| Crystal | Space group | Case | Theory | Remark | Lowest stable charge state [e] |
|---|---|---|---|---|---|
| monoclinic HfO<sub>2</sub> | P2<sub>1</sub>/c, no. 14 | defect pair of hafnium-site zirconium and hafnium-site silicon | DFT-HSE06 | some electrons of Si_Hf–Zr_Hf(-2) may be the host's own; shallow levels aren't counted | -2 |
| ZnSe | - | defect pair of selenium-site nitrogen and zinc-site lithium | DFT-HSE06 | shallow levels aren't counted | -2 |
| ZnO | - | zinc divacancy | DFT-HSE06 | v_Zn–v_Zn(-4) may not be converged; shallow levels aren't counted | -4 |
| β-Si<sub>3</sub>N<sub>4</sub> | - | defect pair of silicon-site phosphorus and silicon-site hafnium | DFT-HSE06 | some electrons of Hf_Si–P_Si(-5) may be the host's own; Hf_Si–P_Si(-5) may not be converged; shallow levels aren't counted | -5 |
| hafnon (HfSiO<sub>4</sub>) | - | silicon-site phosphorus | DFT-HSE06 | some electrons of P_Si(-5) may be the host's own; P_Si(-5) may not be converged; shallow levels aren't counted | -5 |
| AlAs | - | defect pair of a vacancy on the arsenic sublattice and aluminum-site beryllium | DFT-HSE06 | the host may rearrange around Be_Al–v_As(-2); shallow levels aren't counted | -2 |
| GaN | - | defect pair of a fluorine interstitial and a fluorine interstitial | DFT-HSE06 | shallow levels aren't counted | -2 |
| wurtzite AlN | P63mc | C on N's site next to Zr on Al's site | DFT-HSE06 | shallow levels aren't counted | -1 |
| cubic In<sub>2</sub>O<sub>3</sub> | - | indium-site magnesium | DFT-HSE06 | shallow levels aren't counted | -1 |